{"compound": "lanthanum nickel silicide (LaNi₂Si₃)", "space_group": "I4/mmm", "method": "DFT (r2SCAN)", "mean Bader basin volume (La) [Å³]": 19.6, "mean Bader basin volume (Ni) [Å³]": 14.4, "mean Bader basin volume (Si) [Å³]": 16.5}
{"compound": "NdAgAs2", "space_group": "Pnma", "method": "DFT (r2SCAN)", "permittivity at 633 nm (ε1)": 11, "permittivity at 633 nm (ε2)": 17}
{"compound": "Mg2ScWO6", "space_group": "C2/m", "method": "DFT-PBEsol", "density of states within about 0.4 eV of the Fermi level [states/eV per atom]": 0.419, "shear modulus (Hill average) [GPa]": 87.43, "Young's modulus (Hill average) [GPa]": 226.1, "highest zone-centre vibration of the computed cell [cm⁻¹]": 771.1, "Poisson's ratio (Hill average)": 0.293, "longitudinal speed of sound in a polycrystal [km/s]": 7.265}
{"compound": "Pr₄B₄O₁₁F₂", "space_group": "C2/c", "method": "DFT (r2SCAN)", "elastic constant (C46) [GPa]": -11.4}
{"compound": "intermetallic SrNi₆Sn₆", "space_group": "Immm", "method": "DFT (r2SCAN)", "mean Bader charge (Sr) [e]": 1.22, "mean Bader charge (Ni) [e]": -0.30, "mean Bader charge (Sn) [e]": 0.09}
{"compound": "SiO₂ (silica)", "space_group": "I4̄2d", "system": "H interstitial defect", "method": "hybrid DFT (HSE06)", "transition level above valence band (+1/0) [eV]": 5.02, "transition level below conduction band (+1/0) [eV]": 2.69, "transition level above valence band (0/-1) [eV]": 5.05, "transition level below conduction band (0/-1) [eV]": 2.66}
{"compound": "calcium gold oxide (CaAu₂O₄)", "space_group": "I4₁/a", "method": "ensemble Monte Carlo (on r²SCAN's valleys corrected by HSE06)", "electron mobility along the field by Monte Carlo [cm²/(V s)]": 12, "mean energy of electrons at 300 kV/cm [eV]": 0.050, "mean velocity of electrons over their first 50 nm at 300 kV/cm [10⁷ cm/s]": 0.277, "drift velocity of electrons at 300 kV/cm [10⁷ cm/s]": 0.28}
{"compound": "Sn3As2S6", "space_group": "P-3", "system": "electrons", "method": "HSE06 with spin–orbit coupling", "highest power factor over relaxation time (300 K) [×10¹⁰ W/(m K² s)]": 34, "highest power factor over relaxation time (600 K) [×10¹⁰ W/(m K² s)]": 73, "highest power factor over relaxation time (900 K) [×10¹⁰ W/(m K² s)]": 99}
{"compound": "Sn3Ge", "space_group": "P-4m2", "method": "DFT (r2SCAN)", "formation energy [eV per atom]": 0.04}
{"compound": "CaRbSbBr₆", "space_group": "P3̄1m", "method": "DFT (LDA)", "remark": "doubtful: it includes the strain energy of another functional's geometry", "energy relative to the P312 order [meV/atom]": 57.91}
{"compound": "Al₆As₅Sb", "space_group": "P4̄m2", "method": "DFT (r2SCAN)", "remark": "without LO-TO splitting", "highest zone-center phonon frequency [cm⁻¹]": 386}
{"compound": "intermetallic La₃Ir₂In₄", "space_group": "P6̄", "method": "DFT (r2SCAN)", "field gradient Vzz (La) [×10²¹ V/m²]": 3.69, "quadrupole coupling size (La) [MHz]": 18.4, "highest NQR line (La) [MHz]": 3.89}